crystal, symmetry, method, "electrons per atom (filled shells, In 5s)", "band centre from the Fermi level (filled shells, In 5s) [eV]", "electrons per atom (filled shells, In 5p)", "band centre from the Fermi level (filled shells, In 5p) [eV]", "electrons per atom (filled shells, Ga 4s)", "band centre from the Fermi level (filled shells, Ga 4s) [eV]"
InGa2Sn3, "Pn-3m, #224", r2SCAN, 1.3, -4.72, 1.6, -3.98, 1.2, -6.29